DFT results

orthorhombic BaY2O4 in Pnma, Zr_Y center, 4c site (0.08, 0.25, 0.89), most favorable growth conditions for this defect / r2SCAN with HSE06 band edges (remark: further charges may be stable) / formation energy for E_F in the middle of the band gap: -1.11 eV
rhombohedral ZrTi3C2 in R-3m, double counting: fixed, bands: pbesol, kelvin: 600 / PBEsol+DMFT at 600 K with a fixed double counting, paramagnetic / computed paramagnetic-phase band gap from dynamical mean-field theory: 0.0 eV / m*/m_DFT from DMFT: 1.10 / linear specific-heat coefficient γ (DMFT, per f.u.): 7.1 mJ/(mol K²) / largest persistent on-site moment along one axis in the paramagnetic DMFT solution: 0.10 μ_B / largest equal-time local moment ⟨m_z²⟩^(1/2) from dynamical mean-field theory (DMFT): 1.56 μ_B